Simulation summary

Formula  Space group  System  Method  Remark  Result
Pd7CuAs2  I4/mmm  -  r²SCAN  -  field gradient Vzz (Cu) 0.59 ×10²¹ V/m²; field gradient's asymmetry (Cu) 0.00; quadrupole coupling size (Cu) 3.15 MHz; highest NQR line (Cu) 1.57 MHz; field gradient Vzz (As) -1.52 ×10²¹ V/m²; field gradient's asymmetry (As) 0.00
In₂PtPdBa  P4/nmm  -  r²SCAN  -  states at the Fermi level per eV per atom of its element (Ba 5d) 0.55; states at the Fermi level per eV per atom of its element (Pd 4d) 0.23; states at the Fermi level per eV per atom of its element (Pt 5d) 0.27; states at the Fermi level per eV per atom of its element (In 5s) 0.083; states at the Fermi level per eV per atom of its element (In 5p) 0.68
TiLi₄S₄  I4̄2m  -  r²SCAN  -  density 1.83 g/cm³; energy above competing phases 36 meV/atom; cohesive energy 4.03 eV/atom
Ru₃WSc₂  Cmmm  -  r²SCAN  metallic, and in good metals electrons carry most of the heat  bulk over shear modulus 1.91; longitudinal sound speed 5.70 km/s; transverse sound speed 3.16 km/s; mean sound speed 3.52 km/s; Debye temperature 418 K; minimum lattice thermal conductivity 1.1 W/(m K)
SnMnF₄(001)  P1̄  Sn-terminated, with 2 F beneath, from the bulk band edges  r2SCAN+U  -  surface ionization energy 5.77 eV
potassium trichlorocuprate(I) (K₂CuCl₃)  Pnma  hole-type charge carriers  HSE06+SOC  -  Seebeck coefficient at 900 K (doping 1e+18 per cm³) 846 μV/K; Seebeck coefficient at 900 K (doping 1e+19 per cm³) 648 μV/K; Seebeck coefficient at 900 K (doping 1e+20 per cm³) 450 μV/K; Seebeck coefficient at 900 K (doping 1e+21 per cm³) 253 μV/K
AuBiO₂  P2₁/m  -  r²SCAN  -  volume 17.5 Å³/atom
Ca2Pt4InAl3  P-4m2  -  r²SCAN  -  plasma frequency 4.85 eV; rms Fermi velocity 6.48 ×10⁵ m/s; resistivity times mean free path 14.3 ×10⁻¹⁶ Ω m²; lowest plasma frequency 3.66 eV; highest plasma frequency 5.35 eV; resistivity times mean free path along best axis 11.5 ×10⁻¹⁶ Ω m²
Zn₅CaSe₂Te₄  P3m1  -  r²SCAN  -  formation energy -0.75 eV/atom
Cs2AgLuCl6  Fm-3m  -  r2SCAN+rVV10  -  nearest neighbours (Lu–Cl) 2.57 Å; nearest neighbours (Ag–Cl) 2.70 Å; nearest neighbours (Cs–Cl) 3.72 Å
I4/mmm Ba4As2O(001) on P-4m2 AlGaAs2(001) [zincblende (100)]  -  -  r2SCAN+rVV10 with HSE06 band edges  -  valence offset (film less substrate) 0.20 eV; conduction offset (film less substrate) -0.42 eV
TiBa₃S₅  I4/mcm  Al substituting for Ti (AlTi), in the growth that favours it most  r2SCAN+rVV10 with HSE06 band edges  further charges may be stable  formation energy with Fermi level at valence band top (charge +1) 1.30 eV; formation energy with Fermi level at valence band top (charge 0) 0.55 eV; formation energy with Fermi level at valence band top (charge -1) 0.78 eV
HfBa₄S₆  R3̄c  -  r2SCAN+rVV10  -  field gradient Vzz (Hf) -1.77 ×10²¹ V/m²; field gradient's asymmetry (Hf) 0.00; quadrupole coupling size (Hf) 145 MHz; highest NQR line (Hf) 31.0 MHz; field gradient Vzz (S) 1.82 ×10²¹ V/m²; field gradient's asymmetry (S) 0.98
CdₓZn₁₋ₓTe (x = 0.629)  F4̄3m  random-alloy phase  r2SCAN+rVV10  -  mean nearest neighbour distances (Cd–Te) 2.81 Å; mean nearest neighbour distances (Zn–Te) 2.65 Å
trisilver phosphate (Ag₃PO₄)  R3c  -  r²SCAN  -  strongest Raman line 883 cm-1; strongest Raman line percent of area 33; strongest Raman line efficiency 140 ×10⁻⁹ per cm per sr; total Raman efficiency 420 ×10⁻⁹ per cm per sr; mean electronic permittivity 4.18
NpBiY₂O₈  Cmmm  -  r2SCAN shifted to the HSE06 gap  -  refractive index at long wavelengths 2.73; electronic permittivity 7.48; birefringence at long wavelengths 1.470; birefringence at 589 nm 2.766; onset of direct absorption at 1 per μm 1.30 eV
GaCdNi  Amm2  -  PBEsol  -  lowest optical phonon at the zone centre (negative if imaginary) 51.48 cm⁻¹
β-cadmium diphosphide  P4₃2₁2  Mg interstitial (Mgᵢ)  the study of a defect in DD-RSH-CAM (with r2SCAN's lattice and size correction)  -  defect's donor level by DD-RSH-CAM, below the conduction-band bottom 0.35 eV; defect's deepest level by DD-RSH-CAM, from the nearer band edge 0.74 eV
CaBe2As2  P-3m1  -  r²SCAN  -  bulk modulus 75 GPa
NaAl(SO4)2  C2/m  -  r²SCAN  -  elastic constant (C11) 117 GPa; elastic constant (C12) 53.5 GPa; elastic constant (C13) 11.6 GPa; elastic constant (C22) 232 GPa; elastic constant (C23) 26.2 GPa; elastic constant (C33) 52.0 GPa
silicon(IV) fluoride (SiF₄)  I4̄3m  -  HSE06+D3  -  lowest optical phonon at the zone centre (negative if imaginary) 107.5 cm⁻¹
InAg₂Ca₅  I4/mcm  -  r²SCAN  -  interband ε2 (3 eV) 2.7; interband ε2 (5 eV) 3.9
SnZnCuO₄  Imma  -  r2SCAN+U  -  energy above hull 24 meV/atom; density 6.41 g/cm³; formation energy with spin-orbit coupling -1.537 eV/atom
Pd₅La  P6/mmm  -  r²SCAN  -  strongest Raman line 102 cm-1
ZnBeSi₂As₄  I4̄  -  r²SCAN  -  electron density of states mass 1.0 m_e; effective density of conduction states at 300 K 2.6e+19 per cm³; distance to the next conduction band 0.00 eV; hole mass 0.39 m_e; hole density of states mass 1.3 m_e; effective density of valence states at 300 K 3.7e+19 per cm³
NiTaTe₅  Cmcm  -  r2SCAN+rVV10  -  density 7.80 g/cm³; energy above competing phases -21 meV/atom; cohesive energy 4.01 eV/atom; states at Fermi level 0.27 per eV per atom
CoSr₂BaO₅  I4/mcm  -  r2SCAN+U  -  vibrational free energy (50 K) 49 meV/atom; vibrational free energy (100 K) 46 meV/atom; vibrational free energy (200 K) 32 meV/atom; vibrational free energy (298 K) 9 meV/atom; vibrational free energy (600 K) -103 meV/atom; vibrational free energy (1000 K) -307 meV/atom
Al₄PtGd₂Si₂  I4/mmm  -  PET-OMat-S (machine-learned potential)  -  formation energy -0.74 eV/atom